First-principles data

compound; space group; case; method; remark; result
triclinic PuCu2AgCl8; P-1; -; r²SCAN+U+rVV10; -; "Ag 4d orbital occupancy per atom 9.8; normalized first moment of the occupied Ag 4d projected density of states about the VBM -2.14 eV; Cu 3d orbital occupancy per atom 9.6; normalized first moment of the occupied Cu 3d projected density of states about the VBM -2.37 eV; Pu 6d orbital occupancy per atom 2.2; Pu 5f orbital occupancy per atom 4.9"
hexagonal ZnCsF3; P63/mmc; -; r2SCAN meta-GGA; -; "average Bader volume per Cs atom 34.9 Å3; average Bader volume per Zn atom 8.5 Å3; average Bader volume per F atom 15.4 Å3"
orthorhombic Bi3Pd2Ca3; Cmcm; -; r2SCAN meta-GGA; -; "middle principal plasma frequency normalised by the highest 0.81; solar absorptivity of a planar surface 54 %; visible light transmittance of a film 10 nm thick 32 %; LSPR quality factor −ε′/ε″ (λ = 633 nm) 0.00; R(633 nm) 44 %; reflectance difference between polarizations at 633 nm 13 points"
monoclinic In2TeSe2; C2/m; -; HSE06 + spin-orbit coupling; -; "S (undoped, τ ∝ 1/DOS, 600 K) -666 μV/K; S (undoped, τ ∝ 1/DOS, 900 K) -388 μV/K"
CaF2; Pnma; interstitial H, in the growth that favours it most; r²SCAN with HSE06 band edges; -; formation energy ΔE_f with the Fermi level at the center of the bandgap 1.97 eV
CdSb2; Pna21; -; r2SCAN meta-GGA; -; atomic volume 36.0 Å³ per atom
monoclinic V2Ni2O7; P21/c; -; r²SCAN+U; without scattering by spins; "BTE-calculated LTC along the a axis at 300 K using r2SCAN+U 7.70 W/mK; κ_lat,b (300 K, BTE, r²SCAN+U) 8.86 W/mK; lattice thermal conductivity along the c axis at 300 K (BTE, r2SCAN+U) 8.46 W/mK; phonon thermal conductivity κ_ph in the direction where it is highest, from the Boltzmann equation with r2SCAN+U at 300 K 8.88 W/mK; directionally averaged isotopically pure lattice thermal conductivity κ_lat at 300 K from the Boltzmann transport equation with r²SCAN+U 8.44 W/mK"
tetragonal Ni2BaSbAs; P4/nmm; -; r2SCAN meta-GGA; -; "Fermi-level DOS projected onto Ba 5d orbitals (per eV per Ba atom) 0.46; Fermi-level DOS projected onto Ni 3d orbitals (per eV per Ni atom) 0.81; Fermi-level DOS projected onto Sb 5s orbitals (per eV per Sb atom) 0.023; Fermi-level DOS projected onto Sb 5p orbitals (per eV per Sb atom) 0.60; Fermi-level DOS projected onto As 4s orbitals (per eV per As atom) 0.064; Fermi-level DOS projected onto As 4p orbitals (per eV per As atom) 0.36"
anti-PbCl2-type Cs2Se; -; -; HSE06 hybrid DFT; -; "electronic dielectric constant 3.77; RI 1.94; birefringence 0.031; below-gap reflectance 0.102; high-frequency polarizability α_∞ 14.7 Å³ per formula unit"
monoclinic Pu2ThCe3P6; C2/m; -; r2SCAN meta-GGA; -; "modulus of the Ce atomic spin moment with SO coupling 0.83 μ_B; modulus of the Pu atomic spin moment with SO coupling 4.54 μ_B"
tetragonal Rh12RuFe3; P4/mmm; -; r2SCAN meta-GGA; -; "nearest-neighbour Fe–Rh distance 2.64 Å; NN Rh–Rh separation 2.67 Å; nearest-neighbour Ru–Rh distance 2.67 Å"
cubic HfZnF6; Fm-3m; n-type carriers; r²SCAN + spin-orbit coupling; -; "Seebeck coefficient α for a doping density of 1e+18/cm³ at 600 K -515 μV/K; Seebeck coefficient α for a doping density of 1e+19/cm³ at 600 K -319 μV/K; Seebeck coefficient α for a doping density of 1e+20/cm³ at 600 K -141 μV/K; Seebeck coefficient α for a doping density of 1e+21/cm³ at 600 K -20 μV/K"